Simulation summary

* CaCuAl2 [Cmcm]: r2SCAN bare intraband plasma frequency ħω_p 4.87 eV, smallest eigenvalue of the unscreened plasma frequency tensor 4.22 eV, lowest plasmon excitation energy 13.17 eV, total solar absorptance of an opaque surface 41 %, T_lum (film thickness 10 nm) 23 %, hyperbolic spectral bandwidth Δ(ħω) 0.00 eV
* Mg4IrPtSi2 [P-6m2], neutral Pt vacancy, 32-atom cell: rSCAN mean density of states in a window of roughly ±0.4 eV centred on E_F 0.210 states/eV per atom
* DyFeAl4 [Pmma]: r2SCAN E_form -0.40 eV/atom
* Na3LiPu3S8 [R-3m]: r2SCAN in-plane (ab) hole effective mass 2.0 m0, m_h* (∥ c) 19 m0
* P63/mmc AuSn(0001) on Fdd2 Au2O3(110): r2SCAN+rVV10 shortest nearest-neighbor distance across the interface 1.97 Å
* HfOsP [P-62m]: r2SCAN hafnium 5d occupation number per atom 3.2, centre of gravity of the occupied Hf 5d states with respect to the Fermi energy -3.58 eV, osmium 5d occupation number per atom 7.0, centre of gravity of the occupied Os 5d states with respect to the Fermi energy -3.26 eV, phosphorus 3p occupation number per atom 3.5, centre of gravity of the occupied P 3p states with respect to the Fermi energy -5.73 eV
* K2TeO4 (potassium tellurate) [I4/mmm]: PBEsol E_form -1.49 eV/atom
* KBaMnH6 [F-43m]: r2SCAN d_NN(Mn–H) 1.66 Å, d_NN(Ba–H) 2.83 Å, d_NN(K–H) 2.83 Å
* Li4Mn3V(PO4)4 [Pm]: r2SCAN+U average spin moment per V atom including induced moments 3 μB
* TaPtTe5 [Cmcm], conduction electrons: r2SCAN+SOC (remark: The undoped crystal's own electrons and holes change the coefficient by 10 μV/K or more up to 10²⁰ per cm³ at 300 K, up to 10²⁰ at 600 K and up to 10²¹ at 900 K, and the second set's often at heavier doping and lower temperature too. Those values, of which some even have their sign reversed, hang on the overlap, and on giving electrons and holes the same relaxation time. r2SCAN can close a real gap) Seebeck coefficient α for a doping density of 1e+18/cm³ at 600 K 7 μV/K, Seebeck coefficient α for a doping density of 1e+19/cm³ at 600 K 7 μV/K, Seebeck coefficient α for a doping density of 1e+20/cm³ at 600 K 8 μV/K, Seebeck coefficient α for a doping density of 1e+21/cm³ at 600 K 11 μV/K
* CrMoSe2S2 [P-6m2]: r2SCAN+rVV10 band gap pressure coefficient -53.2 meV/GPa, calculated volumetric deformation potential of the energy gap 1.91 eV, calculated derivative of the smallest direct gap with respect to ln V -0.68 eV, d(log moment)/d(log volume) 0.61, bulk modulus (K) 35.8 GPa
* TiNi3 [P63/mmc]: r2SCAN average volume per atom 11.4 A^3/atom
* ZrF4 (zirconium tetrafluoride) [I41/amd]: r2SCAN convex hull distance ΔE_hull 49 meV/atom, energy of cohesion 5.84 eV/atom, crystal density 4.59 g/cc; vs experiment: ZrF4 (C2/c): cohesive energy = 5.85 eV per atom (heats of formation), density = 4.5 g/cm³
* Pbcn MgTe2O5(001) on I-42d CuGaS2(110): r2SCAN+rVV10 with HSE06 band edges valence-band edge of MgTe2O5 above that of CuGaS2 -0.588 eV, conduction-band edge of MgTe2O5 above that of CuGaS2 0.499 eV
* Ca2Pd4GeP3 [P-4m2]: r2SCAN ρλ product along the least favorable axis 17.1 ×10⁻¹⁶ Ω m²
* fresnoite-type Rb2V3O8: r2SCAN+U (remark: the magnetic order is undecided) net spin moment 0.08 μB per atom
* TiO2(101) [I41/amd] with a fcc Rh(110) overlayer, lattice match 2: r2SCAN+rVV10 with HSE06 band edges (remark: this method failed a lab check: a barrier's change between two metals on one substrate) n-SBH 0.345 eV, p-SBH 3.25 eV; vs experiment: Rh on TiO2 (rutile): Schottky barrier for electrons = 0.6 eV (n-type, in air)
* Li(NH3)At [P21]: r2SCAN+rVV10 E_form -0.69 eV/atom
* Lu3Mn3Ga2Si [P-62m]: r2SCAN reflectance at 450 nm 45 %, reflectance at 550 nm 52 %, reflectance at 633 nm 55 %, reflectance at 650 nm 55 %
* K2LiBO3 [C2]: r2SCAN crystal density 2.53 g/cc, energy relative to the most stable decomposition products -13 meV/atom, energy of cohesion 4.80 eV/atom; vs experiment: density = 2.5 g/cm³ (single crystal, calculated from the measured cell, X-ray diffraction)
* BaMgRu2O8 [P-3]: r2SCAN net spin moment 0.00 μB per atom
* MnTe (manganese telluride) [P63mc], keeping the CdTe lattice: HSE06 net spin moment 2.50 μB per atom
* Cs2PbCl6 (cesium hexachloroplumbate(IV)) [P-3m1]: PET-OMat-S (machine-learned potential) E_form -1.52 eV/atom
* a-ZrO2 with a largely disordered AlTl metal gate: r2SCAN with HSE06 band edges (remark: a learned potential made the glass; doubtful) p-SBH 4.275 eV